Simulation summary

| Formula | Symmetry | Method | Result |
|---|---|---|---|
| P-phase sodium niobate | Pbcm | r2SCAN shifted to the HSE06 gap | long-wavelength limit of the optical refractive index n∞ 2.15; high-frequency relative permittivity 4.61; refractive index at 589 nm 2.22; Δn (long-wavelength limit) 0.064; refractive-index anisotropy at 589 nm 0.078; V-number 21 |
| C5H7N3OS2 | P-1 | r2SCAN+rVV10 shifted to the HSE06 gap | long-wavelength limit of the optical refractive index n∞ 1.86; high-frequency relative permittivity 3.46; refractive index at 589 nm 1.92; Δn (long-wavelength limit) 0.446; refractive-index anisotropy at 589 nm 0.518; V-number 20 |
| FrRbS2 | Imm2 | r2SCAN+rVV10 shifted to the HSE06 gap | long-wavelength limit of the optical refractive index n∞ 1.80; high-frequency relative permittivity 3.23; refractive index at 589 nm 1.85; Δn (long-wavelength limit) 0.192; refractive-index anisotropy at 589 nm 0.211; E_onset (direct absorption, α = 1/μm) 2.91 eV |
| Na2USnCl8 | P2/m | r2SCAN+U shifted to the HSE06 gap | long-wavelength limit of the optical refractive index n∞ 1.79; high-frequency relative permittivity 3.20; refractive index at 589 nm 1.84; Δn (long-wavelength limit) 0.109; refractive-index anisotropy at 589 nm 0.141; E_onset (direct absorption, α = 1/μm) 2.71 eV |
| Ba2Lu2O5 | Ima2 | r2SCAN shifted to the HSE06 gap | long-wavelength limit of the optical refractive index n∞ 1.90; high-frequency relative permittivity 3.63; refractive index at 589 nm 1.94; Δn (long-wavelength limit) 0.015; refractive-index anisotropy at 589 nm 0.016; V-number 39 |
| KCrF3 | I4/mcm | r2SCAN+U shifted to the HSE06 gap | long-wavelength limit of the optical refractive index n∞ 1.55; high-frequency relative permittivity 2.40; refractive index at 589 nm 1.59; Δn (long-wavelength limit) 0.102; refractive-index anisotropy at 589 nm 0.145; V-number 15 |
| NaBi3O4Cl2 | Amm2 | r2SCAN shifted to the HSE06 gap + spin-orbit coupling | long-wavelength limit of the optical refractive index n∞ 2.19; high-frequency relative permittivity 4.79; refractive index at 589 nm 2.28; Δn (long-wavelength limit) 0.159; refractive-index anisotropy at 589 nm 0.183; V-number 17 |
| KLa(CO3)2 | C2/c | r2SCAN shifted to the HSE06 gap | long-wavelength limit of the optical refractive index n∞ 1.64; high-frequency relative permittivity 2.68; refractive index at 589 nm 1.65; Δn (long-wavelength limit) 0.126; refractive-index anisotropy at 589 nm 0.133; V-number 55 |
| Bi2MoO6 | Pca2_1 | r2SCAN shifted to the HSE06 gap | long-wavelength limit of the optical refractive index n∞ 2.39; high-frequency relative permittivity 5.72; refractive index at 589 nm 2.49; Δn (long-wavelength limit) 0.090; refractive-index anisotropy at 589 nm 0.115; V-number 18 |
| BiGaO3 | Cm | r2SCAN shifted to the HSE06 gap | long-wavelength limit of the optical refractive index n∞ 2.22; high-frequency relative permittivity 4.91; refractive index at 589 nm 2.29; Δn (long-wavelength limit) 0.125; refractive-index anisotropy at 589 nm 0.146; V-number 23 |
| K3LaCe2S6 | C2/m | r2SCAN+rVV10 shifted to the HSE06 gap | long-wavelength limit of the optical refractive index n∞ 2.00; high-frequency relative permittivity 4.00; refractive index at 589 nm 2.06; Δn (long-wavelength limit) 0.103; refractive-index anisotropy at 589 nm 0.120; V-number 23 |
| ordered AlSb0.75As0.25 | P-43m | r2SCAN+rVV10 shifted to the HSE06 gap | long-wavelength limit of the optical refractive index n∞ 3.09; high-frequency relative permittivity 9.53; refractive index at 589 nm 3.50; E_onset (direct absorption, α = 1/μm) 1.74 eV; calculated energy difference ΔE (absorption onset minus band gap) 0.31 eV; E_onset (direct absorption, α = 10/μm) 2.80 eV |